DFT results

DFT (PBEsol) gives rhombohedral RhNi in R-3m, rhombohedral a unit cell volume (hexagonal axes, 6 atoms) of 73.61 Å³.
r2SCANh gives monoclinic In4Se3S2 in C2/m, monoclinic a unit cell volume of 443.7 Å³, a number of formula units Z of 2 and a volume per atom of 24.65 Å³.
MACE-MPA-0 (machine-learned potential) gives hexagonal BeVN2 in P63/mmc, hexagonal a unit cell volume of 60.65 Å³ and a number of formula units Z of 2.
r2SCAN meta-GGA predicts that rhombohedral CsLiCd3Te4 in R3m, rhombohedral has a unit cell volume (hexagonal axes, 27 atoms) of 956.6 Å³ and a volume per atom of 35.43 Å³.
DFT (PBEsol) predicts that tetragonal ZrTiPd in P4/mmm, tetragonal has a unit cell volume of 105.1 Å³ and a number of formula units Z of 2.
r2SCAN meta-GGA predicts that tetragonal CaPd2As2 in P4/mmm, tetragonal has a unit cell volume (Z = 1) of 95.95 Å³ and a volume per atom of 19.19 Å³.
DFT (PBEsol) gives Zr2CN in R-3m a unit cell volume (hexagonal axes) of 147.4 Å³, a number of formula units Z of 3 and a volume per atom of 12.28 Å³.
PBE+D3(BJ) gives WNbS3Se in P3m1 a unit cell volume (6 atoms) of 111.5 Å³.
HSEsol predicts that orthorhombic CdHg2Te3 in Cmc21, orthorhombic has a unit cell volume (Z = 4) of 816.9 Å³ and a volume per atom of 34.04 Å³.
HSE06 hybrid DFT gives rhombohedral AuScO2 in R-3m, rhombohedral a unit cell volume (hexagonal axes, Z = 3) of 165.9 Å³.
r2SCAN meta-GGA gives A15 V3Pd a unit cell volume (Z = 2) of 109.6 Å³.
r2SCAN meta-GGA gives tetragonal La2RhGa in P4/mmm, tetragonal a unit cell volume (Z = 1) of 99.04 Å³.